MnCl2 in P4/nbm by PBEsol+DMFT => largest local d moment surviving at long times in the paramagnet 4.900 μB, maximum equal-time d-shell moment 4.910 μB
KMg4AsP2 in P4/mmm by r²SCAN shifted to the HSE06 gap => calculated blueshift of the absorption onset from the bandgap 0.67 eV, energy at which direct absorption first reaches 10 per micrometre 3.34 eV, linear absorption coefficient (direct transitions, 589 nm) 0.00 per μm, ideal solar cell efficiency for a 0.5 μm thick absorber with direct absorption only 9.7 %